Calculated properties

With r²SCAN, we obtain for Ti3NbRu4 in Pmmm a density of states at the Fermi energy of 0.32 per eV per atom.

Calculations on C28H34CuN4O6 in P-1 with r²SCAN+rVV10 yield an electron density-of-states effective mass of 13 mₑ, an effective density of states for electrons at room temperature of 1.1e+21 cm⁻³, an energy separation to the next conduction band of the same spin of 1.37 eV, an energy separation to the opposite-spin conduction band minimum of 1.36 eV, a m*_DOS,h of 11 mₑ and a valence band effective density of states Nv at room temperature of 8.8e+20 cm⁻³.

Calculations on Bi3Cu4InW8O32 in P-1 with r²SCAN yield an E_f of -1.91 eV atom⁻¹.

With r²SCAN, we obtain for Pd8Se in P-62m an E_f of 0.03 eV atom⁻¹.

Calculations on InAl3Te4 in P6_3mc (temperature: 600 K) with r²SCAN+rVV10 yield an a-axis κph within one 100 nm crystallite of 4.3 W/(m K), an intragrain lattice thermal conductivity along b for a grain size of 100 nm of 4.3 W/(m K) and a lattice contribution to the thermal conductivity along c within one grain of size 100 nm of 0.18 W/(m K).

With r²SCAN, we obtain for FeNi4Pd in C2/m a μ_Fe of 3.20 μB and a μ_Pd of 0.33 μB.

With r²SCAN, we obtain for ScTi in Pbcm a per-atom electron population of the occupied Sc(3d) states of 1.8, a Sc 3d-band center vs. EF (occupied states) of -1.08 eV, a per-atom electron population of the occupied Ti(3d) states of 3.0 and a Ti 3d-band center vs. EF (occupied states) of -1.17 eV.

With r²SCAN+rVV10, we obtain for the 119Sn Mössbauer spectrum of Ba2MnSnSe5 in Cmc21 an isomer shift (IS) at the Sn site relative to CaSnO3 or SnO2 of 1.71 mm/s, a Sn Mössbauer ΔEQ of 0.59 mm/s, a principal component of the electric field gradient at the tin site of -6.31 ×10²¹ V/m² and an asymmetry parameter η of the Sn EFG tensor of 0.92.

Calculations on NiCo4Pd in P3m1 with PBEsol yield a calculated E_gap of 0.00 eV.

Calculations on a bilayer with MoSi2N4 on top of GeSe with r²SCAN+rVV10 yield an E_bind of 18.92 meV/Å^2, an interlayer distance d of 3.322 Å and a potential step due to the interface dipole of -0.20 eV.

Calculations on the (10-12) surface of ScHf2C3 in P-3m1 with r²SCAN yield a WF of 4.51 eV.

With r²SCAN and r²SCAN+rVV10, we obtain for TlScSe2 in R-3m an electronic dielectric constant of 8.95, an ionic dielectric constant of 16.8, a n of 2.99, an optical birefringence of 0.177, an optical reflectivity at photon energies below Eg of 0.249 and an electronic polarizability of 17.8 Å³ per formula unit.

Calculations on La3Ni3Bi in P6_3/m with r²SCAN yield a density of states at the Fermi level with spin-orbit coupling of 0.47 per eV per atom.

Calculations on Li4MnSc3S8 in R-3m with r²SCAN with spin–orbit coupling yield a spin-only saturation magnetization μ₀M_s of 0.17 T.

Calculations on C12H12ClCuN5O6 in P-1 with r²SCAN+rVV10 yield an E_f of -0.18 eV atom⁻¹.

With r²SCAN, we obtain for ScFe6Al6 in Immm a magnetisation μ0M of 0.76 T, an absolute value of the spin polarization at EF of 1 % and a magnetic energy difference ΔE = E_other − EFM (lowest-energy other order) of 5 meV per magnetic atom.